Cs3LiMgSe2I2 [I-4m2], carriers: electrons, per-atom: 0.1; DFT (r2SCAN); superconducting temperature with 0.1 electrons per atom in r2SCAN 0.5 K; superconducting temperature by anisotropic theory with 0.1 electrons per atom in r2SCAN 1.3 K; electron-phonon coupling λ with 0.1 electrons per atom in r2SCAN 0.45; logarithmic mean energy of the phonons that couple with 0.1 electrons per atom in r2SCAN 7.3 meV
ordered In0.375Ga0.625N [#156]; DFT-PBEsol; transverse speed of sound in a polycrystal 3.446 km/s; elastic Debye temperature 488.7 K
IrFe4 [#87]; DFT (r2SCAN); density 11.08 g/cm³; energy above competing phases 5 meV/atom; states at Fermi level 0.44 per eV per atom
Sr6BiSb2As [P21/c]; r²SCAN+rVV10; electron effective mass 0.20 electron masses
NiHgAgF6 [#15]; r²SCAN+U shifted to the HSE06 gap; calculated onset above band gap 0.09 eV; onset of direct absorption at 10 per μm 2.65 eV; direct absorption at 589 nm 0.00 per μm; efficiency of an ideal solar cell 0.5 μm thick by direct absorption 14.7 %
stibnite Sb2S3; r²SCAN+SOC; undoped Seebeck coefficient (a, 900 K) 200 μV/K; undoped Seebeck coefficient (b, 900 K) -586 μV/K; undoped Seebeck coefficient (c, 900 K) -2 μV/K
ordered Sn0.25Si0.75 [#59], -1.5% uniaxial strain along [010]; DFT-PBEsol; volume 23.0 Å³ per atom
GaMg2Ca3 [#65]; DFT (r2SCAN); bulk modulus 31 GPa
melt-quenched amorphous Al0.57Si0.23Y0.2O1.615; r²SCAN+rVV10 (remark: a learned potential made the glass); density 3.426 g/cm³; Young's modulus 110.515 GPa; mean coordination of the cations 4.722; mean bond length 1.915 Å; formation energy -3.279 eV/atom
BiNaO2 [#15], temperature: 300, grain: 20; Boltzmann equation in PBEsol; mean lattice thermal conductivity at 300 K by the Boltzmann equation in PBEsol 2.12 W/(m K); lattice thermal conductivity in its worst direction at 300 K by the Boltzmann equation in PBEsol 1.43 W/(m K); ratio of the best direction's lattice thermal conductivity to the worst's at 300 K by the Boltzmann equation in PBEsol 2.04; mean width of the phonons, as a share of their frequency, at 300 K by the Boltzmann equation in PBEsol 6.78 %; share of the lattice thermal conductivity that is tunnelling between modes at 300 K by the Boltzmann equation in PBEsol 13.84 %; mean lattice thermal conductivity in grains of 20 nm at 300 K by the Boltzmann equation in PBEsol 1.32 W/(m K)
CuSCN [P63mc]; DFT (r2SCAN); energy above hull 286 meV/atom; cohesive energy 4.68 eV/atom; density 2.98 g/cm³; vs experiment: CuSCN (phase not stated): density = 2843 kg/m³ (298 K)
Pu2SrH8 [#12]; r²SCAN shifted to the HSE06 gap; refractive index at long wavelengths 2.38; electronic permittivity 5.65; refractive index at 589 nm 2.55; birefringence at long wavelengths 0.119; birefringence at 589 nm 0.190; onset of direct absorption at 1 per μm 2.78 eV
K2Mg3SiP4 [C222]; DFT (r2SCAN); lowest optical phonon at the zone centre (negative if imaginary) 60.85 cm⁻¹; mean lattice thermal conductivity at 300 K 2.055 W/(m K); mean lattice thermal conductivity at 300 K with a single isotope of each element 2.085 W/(m K)
Sn2In3PdSr3 [#189]; DFT (r2SCAN); unscreened plasma energy of free electrons 3.25 eV; least unscreened plasma energy over polarisations 3.04 eV; lowest plasmon 11.53 eV; plasmonic quality −ε1/ε2 at 633 nm 0.32; sunlight absorbed by an opaque piece 44 %; daylight through a 10 nm film 26 %
La21Mn8Sn7C12 [Fm-3m]; DFT (r2SCAN); interband ε2 (0.5 eV) 38; interband ε2 (0.75 eV) 25; interband ε2 (1 eV) 18; interband ε2 (1.25 eV) 15; interband ε2 (1.5 eV) 17; interband ε2 (2 eV) 15
AuPd5As2 [#71]; DFT (r2SCAN); volume 16.5 Å³ per atom